DFT results

## Cu2Hf5S12 (R-3m)
r²SCAN results
net magnetic moment: 0.00 μB per formula unit

## trigonal Hf2 Se8 Sn1 V1 (P3m1, no. 156)
DFT-LDA results
remark: another spin order may be lower
net magnetic moment: 1.10 μB per formula unit

## tetragonal Na8 O1 S3 (I4/mmm, no. 139)
SCAN results
net magnetic moment: 0.00 μB per formula unit

## Y5PdSb2 (Pnma)
r²SCAN+rVV10 results
net magnetic moment: 1.21 μB per formula unit

## TaRuAs (F-43m)
r²SCAN results
net magnetic moment: 0.00 μB per formula unit

## cubic CrO3 (chromic anhydride) (Pm-3m, no. 221)
LDA+SOC results
remark: not the ground state
net magnetic moment: 0.01 μB per formula unit

## orthorhombic Cd1 Ce1 Cs1 Se3 (Cmcm, no. 63)
PBE+D3 results
net magnetic moment: 1.00 μB per formula unit

## cubic Ca2 Pt1 Zn1 (Fm-3m, no. 225)
r²SCAN results
net magnetic moment: 0.00 μB per formula unit

## orthorhombic Cd2 In4 Mn1 Pb2 (Immm, no. 71)
r²SCAN results
net magnetic moment: 0.00 μB per formula unit

## SrLaCrO4 (I4mm)
r²SCAN+U results
net magnetic moment: 0.00 μB per formula unit

## rhombohedral In1 Na1 S2 (R-3m, no. 166)
r²SCAN results
net magnetic moment: 0.00 μB per formula unit

## rhombohedral Cl6 Mo1 Na1 (R-3, no. 148)
GGA-PBEsol results
remark: another spin order may be lower
net magnetic moment: 1.00 μB per formula unit

## orthorhombic In1 Mo1 O6 Sc1 (Pnc2, no. 30)
r²SCAN results
net magnetic moment: 0.00 μB per formula unit

## monoclinic Eu2 In1 Pt2 (C2/c, no. 15)
r²SCAN results
net magnetic moment: 14.03 μB per formula unit

## orthorhombic Mn1 Na2 O2 (Cccm, no. 66)
r²SCAN results
net magnetic moment: 0.00 μB per formula unit

## NaLiS (P213)
r²SCANh results
net magnetic moment: 0.00 μB per formula unit

## trigonal Ba1 Co2 F6 (P-31m, no. 162)
LDA+U results
net magnetic moment: 6.00 μB per formula unit

## orthorhombic Cu4 In1 (Imma, no. 74)
r²SCAN results
net magnetic moment: 0.00 μB per formula unit

## monoclinic Co1 Mn2 Na1 O6 (C2/m, no. 12)
PBE+U results
remark: another spin order may be lower
net magnetic moment: 6.0 μB per formula unit

## hexagonal Ba3 Fe1 O4 (P6_3/m, no. 176)
r²SCAN+U results
net magnetic moment: 4.0 μB per formula unit

## trigonal Mn1 Sb2 Ti1 (P-3m1, no. 164)
TASK results
net magnetic moment: 4.81 μB per formula unit

## triclinic Al1 O7 Ta1 W1 (P1, no. 1)
r²SCAN+rVV10 results
net magnetic moment: 0.00 μB per formula unit

## Co2Ge3SbO12 (P21)
r²SCAN+U results
net magnetic moment: 0.00 μB per formula unit

## infinite-layer SrCuO2 (P4/mmm, no. 123)
r²SCANh results
net magnetic moment: 0.00 μB per formula unit